| Formula | Space group | Functional | Result |
|---|---|---|---|
| Sr2Ca3Mg | Cmmm | r²SCAN | unit cell volume (24 atoms) 1040 Å³ |
| RhSF | P2/m | r²SCAN | unit cell volume (Z = 2) 99.06 Å³ |
| Co3CuAl4 | Im-3m | r²SCAN | unit cell volume 188.5 Å³; number of atoms in the cell 16 |
| 2H-BaNiO3 | P63/mmc | r2SCAN+rVV10 | unit cell volume (10 atoms) 130.0 Å³ |
| Sc5PSe4 | I4/m, No. 87 | PBEsol | unit cell volume (20 atoms) 388.8 Å³ |
| Nb2Se5 | Cmmm | PBE | unit cell volume 419.1 Å³; number of formula units Z 2 |
| TiS | P-6m2 | TM | unit cell volume 29.29 Å³; number of atoms in the cell 2 |
| triclinic IrTe2 | - | r2SCAN+rVV10 | unit cell volume 365.2 Å³; number of atoms in the cell 15 |
| RhTeBr | C2/m, No. 12 | rev-vdW-DF2 | unit cell volume 297.3 Å³; number of atoms in the cell 12; volume per atom 24.78 Å³ |
| W3Mo3Al2 | Pmm2, No. 25 | PBEsol | unit cell volume 120.3 Å³; number of formula units Z 1; volume per atom 15.04 Å³ |
| TlPbSCl | P-1, No. 2 | r2SCAN+rVV10 | unit cell volume 224.9 Å³; number of atoms in the cell 8 |
| LuSbO4 | C2/c, No. 15 | SevenNet-l3i5 (machine-learned potential) | unit cell volume (Z = 4) 291.7 Å³ |